Computed values

Formula	Space group	Case	Method	Remark	Result
Pd2AuCu	P4/mmm	-	r2SCAN+D3(BJ)	-	density of states within about 0.2 eV of the Fermi energy 0.585 states/eV per atom; mean carrier speed at the Fermi energy 5.038 10⁵ m/s
CaEr2S3	P-3m1	-	PBEsol	-	density of states within about 0.2 eV of the Fermi energy 2.475 states/eV per atom; degree of spin polarisation around E_F -93.63 %; largest on-site spin moment 2.342 μB
Ti3Ir2NiAl3	P-62m	-	r2SCAN+rVV10	-	density of states within about 0.2 eV of the Fermi energy 0.242 states/eV per atom
HfPdAl2	P4/mmm	using the HfPdGa2 cell parameters	N12	-	density of states within about 0.2 eV of the Fermi energy 0.410 states/eV per atom; mean carrier speed at the Fermi energy 6.178 10⁵ m/s
Mn5Pd	P4/mmm	-	PBEsol	doubtful	density of states within about 0.2 eV of the Fermi energy 1.323 states/eV per atom; degree of spin polarisation around E_F 1.59 %; isotropic shear modulus μ (Hill approximation) 100.9 GPa; E_VRH 251.3 GPa; elastic stiffness coefficient c11 355.0 GPa; elastic stiffness coefficient c12 17.55 GPa
Au6Ag5Ge(001) slab	Immm	18.3 Å thick	PBEsol	-	density of states within about 0.2 eV of the Fermi energy 0.295 states/eV per atom
MnCoGe	P63/mmc	(10-10) surface, 13.9 Å film	HSE06	-	density of states within about 0.2 eV of the Fermi energy 0.317 states/eV per atom; degree of spin polarisation around E_F -2.96 %; largest on-site spin moment 3.828 μB
Pd2Zn3	P-3m1	-	BEEF-vdW	-	density of states within about 0.2 eV of the Fermi energy 0.369 states/eV per atom
Mg3YTe4	Cmmm	-	WC	-	density of states within about 0.2 eV of the Fermi energy 0.369 states/eV per atom
Zr4GaSi	I422	P = 6 GPa	r2SCAN	-	density of states within about 0.2 eV of the Fermi energy 0.665 states/eV per atom
CuTiP2	P4/nmm	using the CuZrP2 cell parameters	PBEsol	doubtful: the average over energy may be far from the value at the Fermi level itself, and can even change the other way	density of states within about 0.2 eV of the Fermi energy 0.412 states/eV per atom
GeSeTe	C2/m	-	rVV10	-	density of states within about 0.2 eV of the Fermi energy 0.445 states/eV per atom
Hf6GaN	R-3	-	SCAN+rVV10	-	density of states within about 0.2 eV of the Fermi energy 0.720 states/eV per atom
BaLa2Se3	P-3m1	strained +1.2% in shear between [11-20] and [0001]	r2SCAN	-	density of states within about 0.2 eV of the Fermi energy 0.454 states/eV per atom; E(ε) − E(0) 0.646 meV atom⁻¹; shearing stress 0.565 GPa
Sc2PdSi2	P4/mbm	-	HSE06	-	density of states within about 0.2 eV of the Fermi energy 0.384 states/eV per atom
MoCu3	Pmmn	-	optB88-vdW	-	density of states within about 0.2 eV of the Fermi energy 0.867 states/eV per atom
CaPt2Au4	I4/mmm	uniaxial strain ∥ [110]: -1.2%	r2SCAN+SOC	-	density of states within about 0.2 eV of the Fermi energy 0.401 states/eV per atom
Y3AuZn2	P-3m1	(10-10) surface, 13.0 Å film	r2SCAN	-	density of states within about 0.2 eV of the Fermi energy 0.838 states/eV per atom
LaPtPb2Si	I4mm	-	OFR2	-	density of states within about 0.2 eV of the Fermi energy 0.303 states/eV per atom
In2Al2N3As	Pm	-	AM05	-	density of states within about 0.2 eV of the Fermi energy 0.120 states/eV per atom
Zr	Fm-3m	(110) surface, 7.9 Å film	HISS	-	density of states within about 0.2 eV of the Fermi energy 0.887 states/eV per atom
YCuNiP2	I-4m2	on the lattice of CaCuNiP2	BLYP	-	density of states within about 0.2 eV of the Fermi energy 0.493 states/eV per atom
Ag2Cu3(101) slab	I4/mmm	8.2 Å thick	r2SCAN	-	density of states within about 0.2 eV of the Fermi energy 0.337 states/eV per atom
Sc3Se2S2	C2/m	-	N12	-	density of states within about 0.2 eV of the Fermi energy 0.289 states/eV per atom